DFT results

Li2CdPb in #225 by LDA => unit cell volume (Z = 4) 290.5 Å³
Sc3BiSeS5 in P21/m by PBEsol => unit cell volume 415.3 Å³, number of formula units Z 2, volume per atom 20.76 Å³
Al3Sb2As in #119 by PBEsol+D3(BJ) => conventional cell volume (Z = 2) 314.1 Å³
CaCo2As2 in #129 by MACE-MPA-0 (machine-learned potential) => cell volume V 160.2 Å³, number of formula units Z 2
FeCo3 in #221 by EAM (force field) => unit cell volume (4 atoms) 45.05 Å³
Ti3Mo2Al in P4/mmm by LDA => volume of the conventional unit cell (Z = 1) 90.95 Å³, volume per atom 15.16 Å³
PtNiSi2 in #26 by SevenNet-0 (machine-learned potential) => unit-cell volume 109.8 Å³, number of formula units Z 2
Nb3Cr in #123 by r2SCAN-L => cell volume V (Z = 1) 65.75 Å³
Rb2NaAgBr6 in #87 by r2SCAN+rVV10 => unit cell volume 637.4 Å³, number of formula units Z 2
Ti6CrSb2 in Amm2 by PBEsol => unit-cell volume (18 atoms) 308.8 Å³
In4ClBr3 in Cmmm by PBE => volume of the conventional unit cell (16 atoms) 495.6 Å³
TiSeF8 in #76 by r2SCAN+rVV10 => volume of the unit cell 649.6 Å³, number of formula units Z 4
AlB3N3P in Cm by PET-OMat-S (machine-learned potential) => cell volume V (Z = 2) 160.8 Å³, volume per atom 10.05 Å³
C24H16 in #4 by r2SCAN+D3(BJ) (remark: doubtful: the cell isn't fully relaxed) => cell volume V 720.4 Å³, number of atoms in the cell 80
body-centered cubic vanadium metal by r²SCAN => unit cell volume (2 atoms) 26.50 Å³
PbMg5SeTe5 in #156 by MACE-MPA-0 (machine-learned potential) => cell volume 424.1 Å³, number of atoms in the cell 12